Computed values

formula & space group & functional & result \\
\hline
ZrBiS2 & C2/c & DFT (r2SCAN) & nearest-neighbour Zr–S distance 2.57 Å; nearest-neighbour Bi–S distance 2.88 Å \\
PdCu2KBr8 & P-1 & r2SCAN+U+rVV10 & nearest-neighbour Cu–Br distance 2.34 Å; nearest-neighbour Pd–Br distance 2.53 Å; nearest-neighbour K–Br distance 3.28 Å \\
Bi2Au15Ca2 & R-3m & DFT (r2SCAN) & minimum Au–Au interatomic distance 2.75 Å; nearest-neighbour Au–Bi distance 2.97 Å; nearest-neighbour Ca–Au distance 3.27 Å \\
C22H20Mn2N4O12P2 & P-1 & r2SCAN+rVV10 & nearest-neighbour H–O distance 0.99 Å; nearest-neighbour H–C distance 1.08 Å; nearest-neighbour C–O distance 1.24 Å; nearest-neighbour N–C distance 1.34 Å; nearest-neighbour P–O distance 1.50 Å; nearest-neighbour Mn–O distance 2.07 Å \\
IrNi4Fe3 & C2/m & DFT (r2SCAN) & nearest-neighbour Fe–Ni distance 2.49 Å; minimum Fe–Fe interatomic distance 2.52 Å; nearest-neighbour Ni–Ir distance 2.54 Å \\
BaSbF & P21/m & r2SCAN+rVV10 & nearest-neighbour Ba–F distance 2.65 Å; minimum Sb–Sb interatomic distance 2.95 Å \\
La4Ge2C & Cmce & DFT (r2SCAN) & nearest-neighbour La–C distance 2.59 Å; nearest-neighbour La–Ge distance 3.01 Å \\
Bi2RhCa & Cmcm & r2SCAN+rVV10 & nearest-neighbour Rh–Bi distance 2.80 Å; nearest-neighbour Ca–Rh distance 3.14 Å \\
Sn6GaSr2 & Amm2 & DFT (r2SCAN) & nearest-neighbour Ga–Sn distance 2.62 Å; minimum Sn–Sn interatomic distance 2.86 Å; nearest-neighbour Sr–Sn distance 3.44 Å \\
Pd5Ba2Ge4 & Fmmm & DFT (r2SCAN) & nearest-neighbour Pd–Ge distance 2.50 Å; nearest-neighbour Ba–Pd distance 3.51 Å \\
Co3Ag2F8 & C2/m & r2SCAN+U & nearest-neighbour Co–F distance 2.01 Å; nearest-neighbour Ag–F distance 2.32 Å \\
CdPbCaBr6 & P-31c & r2SCAN+rVV10 & nearest-neighbour Cd–Br distance 2.77 Å; nearest-neighbour Ca–Br distance 2.88 Å; nearest-neighbour Pb–Br distance 3.03 Å \\
CdOH & C2/m & r2SCAN+rVV10 & nearest-neighbour O–H distance 0.97 Å; nearest-neighbour Cd–O distance 2.29 Å \\
ScMn2Sn2 & I4/mmm & DFT (r2SCAN) & nearest-neighbour Mn–Sn distance 2.70 Å; nearest-neighbour Sc–Sn distance 3.24 Å \\
Pd5Sc4Sr & P4/mmm & DFT (r2SCAN) & nearest-neighbour Sc–Pd distance 2.75 Å; nearest-neighbour Sr–Pd distance 3.30 Å \\
Cu2Rh4Y2B & I4/mmm & DFT (r2SCAN) & nearest-neighbour Rh–B distance 2.09 Å; nearest-neighbour Cu–B distance 2.10 Å; nearest-neighbour Y–Rh distance 2.84 Å \\
In2NiNa3O6 & C2/m & r2SCAN+U & nearest-neighbour Ni–O distance 1.92 Å; nearest-neighbour In–O distance 2.16 Å; nearest-neighbour Na–O distance 2.33 Å \\
Sn2CaK2S4 & C2/m & r2SCAN+rVV10 & nearest-neighbour Sn–S distance 2.47 Å; nearest-neighbour Ca–S distance 2.82 Å; nearest-neighbour K–S distance 3.13 Å \\
Sc2Au3Zn & P-3m1 & DFT (r2SCAN) & nearest-neighbour Au–Zn distance 2.77 Å; nearest-neighbour Sc–Au distance 2.80 Å \\
Zn3AgY & Cmcm & DFT (r2SCAN) & nearest-neighbour Ag–Zn distance 2.51 Å; minimum Zn–Zn interatomic distance 2.52 Å; nearest-neighbour Y–Zn distance 3.08 Å \\
AgPt2Zr & P4/mmm & DFT (r2SCAN) & nearest-neighbour Pt–Ag distance 2.84 Å; nearest-neighbour Zr–Pt distance 2.84 Å \\
IrRuNb6 & Pm-3 & DFT (r2SCAN) & minimum Nb–Nb interatomic distance 2.57 Å; nearest-neighbour Nb–Ru distance 2.87 Å; nearest-neighbour Nb–Ir distance 2.88 Å \\
ScY4Te5 & I4/m & r2SCAN+rVV10 & nearest-neighbour Sc–Te distance 2.94 Å; nearest-neighbour Y–Te distance 3.05 Å \\
Zn2Au2Mg2Y & R-3m & DFT (r2SCAN) & nearest-neighbour Au–Zn distance 2.60 Å; nearest-neighbour Mg–Au distance 2.81 Å; nearest-neighbour Y–Zn distance 3.13 Å \\
Mg3Rh2Cd3 & P-62m & DFT (r2SCAN) & nearest-neighbour Mg–Rh distance 2.69 Å; nearest-neighbour Rh–Cd distance 2.84 Å \\
Al3O3N & Pnma & DFT (r2SCAN) & nearest-neighbour Al–N distance 1.81 Å; nearest-neighbour Al–O distance 1.83 Å \\
Sc2Cr4In3C3 & C2/c & DFT (r2SCAN) & nearest-neighbour Cr–C distance 2.03 Å; nearest-neighbour Sc–C distance 2.26 Å; minimum In–In interatomic distance 2.89 Å \\
AuPt5 & C2/m & DFT (r2SCAN) & minimum Pt–Pt interatomic distance 2.77 Å; minimum Au–Au interatomic distance 2.79 Å \\
Sc4O4S3 & Amm2 & DFT (r2SCAN) & nearest-neighbour Sc–O distance 2.05 Å; minimum S–S interatomic distance 2.12 Å; nearest-neighbour Sc–S distance 2.70 Å \\
In3Mg2 & R-3m & DFT (r2SCAN) & nearest-neighbour Mg–In distance 3.04 Å \\
PuCuCe2S5 & Cmc21 & DFT (r2SCAN) & nearest-neighbour Cu–S distance 2.26 Å; nearest-neighbour Pu–S distance 2.75 Å; nearest-neighbour Ce–S distance 2.92 Å \\
InBa2O3Cl & P4/nmm & DFT (r2SCAN) & nearest-neighbour In–O distance 2.09 Å; nearest-neighbour Ba–O distance 2.55 Å; nearest-neighbour In–Cl distance 3.19 Å \\